Simulation summary

optPBE-vdW predicts that Mg3CdS4 [R-3m] has a unit cell volume (hexagonal axes) of 449.0 Å³, a number of formula units Z of 3 and a volume per atom of 18.71 Å³.
MACE-MPA-0 (machine-learned potential) gives InAlBi2 [Fdd2] a unit cell volume of 1157 Å³ and a number of formula units Z of 8.
GGA-PBEsol gives InSbSTe2 [Pm] a unit cell volume (Z = 2) of 287.9 Å³ and a volume per atom of 28.79 Å³.
HSE06 predicts that palmierite-type strontium orthovanadate has a unit cell volume (hexagonal axes) of 553.1 Å³ and a number of atoms in the cell of 39.
r²SCAN predicts that TbMo5ReSe2S6 [P1] has a unit cell volume (15 atoms) of 291.9 Å³.
r2SCAN+D3(BJ) gives LaScO3 [R-3] a unit cell volume (hexagonal axes) of 426.7 Å³ and a number of formula units Z of 6.
rev-vdW-DF2 gives HfZrS2Se2 [P2/m] a unit cell volume (6 atoms) of 141.7 Å³.
r²SCAN gives LaTa7O19 (lanthanum heptatantalate) [Amm2] a unit cell volume of 684.7 Å³, a number of atoms in the cell of 54 and a volume per atom of 12.68 Å³.
r2SCAN+D4 gives (PH3S)(PH3Se) [P1] a unit cell volume (10 atoms) of 153.3 Å³ and a volume per atom of 15.33 Å³.
HISS gives In2CuO4 [P4/ncc] (remark: not the ground state) a unit cell volume (28 atoms) of 329.5 Å³.
PET-OMAD-S (machine-learned potential) gives Cu3In2Ag [Amm2] a unit cell volume (12 atoms) of 186.5 Å³.
r²SCAN gives PtSi7O16 [C2] a unit cell volume of 722.4 Å³, a number of formula units Z of 2 and a volume per atom of 15.05 Å³.
r²SCAN gives KBaNiGa [Cmcm] a unit cell volume of 633.0 Å³, a number of atoms in the cell of 16 and a volume per atom of 39.56 Å³.
HSEsol gives BaHo2CuO5 [Pnma] a unit cell volume (36 atoms) of 469.8 Å³ and a volume per atom of 13.05 Å³.
r2SCAN+rVV10 gives Ti2VTeSe4 [P-1] a unit cell volume of 347.8 Å³ and a number of formula units Z of 2.
r²SCAN gives Y4PtS2 [Cmcm] a unit cell volume of 667.2 Å³ and a number of atoms in the cell of 28.
PET-OMAD-S+D3(BJ) (machine-learned potential) predicts that Mo2S3Te [P3m1] has a unit cell volume of 212.7 Å³ and a number of formula units Z of 2.
LDA gives LaLiOS [P4/nmm] a unit cell volume (Z = 2) of 132.0 Å³ and a volume per atom of 16.50 Å³.
r²SCAN predicts that V2SF2 [R3m] has a unit cell volume (hexagonal axes, 15 atoms) of 205.5 Å³.
r²SCAN predicts that CsLiZnSe2 [I-4m2] has a unit cell volume of 260.7 Å³, a number of formula units Z of 2 and a volume per atom of 26.07 Å³.
PET-OMAD-S (machine-learned potential) predicts that CuAu-I AlGaAs2 has a unit cell volume of 91.34 Å³ and a number of formula units Z of 1.
GGA-PBE gives B2 TiRu a unit cell volume (Z = 1) of 29.26 Å³ and a volume per atom of 14.63 Å³.
LDA predicts that MgCd2Te3 [I-4m2] has a unit cell volume (12 atoms) of 389.8 Å³.
r²SCAN predicts that Sr3Ag2Al4 [C2/m] has a unit cell volume (18 atoms) of 484.7 Å³.
r²SCAN predicts that VW3P8 [Cm] has a unit cell volume (Z = 2) of 347.3 Å³.
GGA-PBEsol gives CoRh2Ni3Al6 [Pmm2] a unit cell volume (12 atoms) of 146.5 Å³.
r²SCAN gives PbMg2O4 [Fd-3m] a unit cell volume (56 atoms) of 664.7 Å³.
r²SCAN predicts that CaSi2Al2 [P4/nmm] has a unit cell volume of 198.9 Å³ and a number of atoms in the cell of 10.
MACE-MPA-0 (machine-learned potential) predicts that Ba3TaHf2O9 [P4/mmm] has a unit cell volume of 219.7 Å³ and a number of atoms in the cell of 15.
PET-OMAD-S+D3(BJ) (machine-learned potential) gives InGaPSb [Cm] a unit cell volume (16 atoms) of 413.6 Å³.
r²SCAN predicts that zircon-type ErCrO4 has a unit cell volume of 307.2 Å³ and a number of atoms in the cell of 24.
r2SCANh predicts that LiLu15Ti7WO40 [P1] has a unit cell volume of 889.0 Å³ and a number of formula units Z of 1.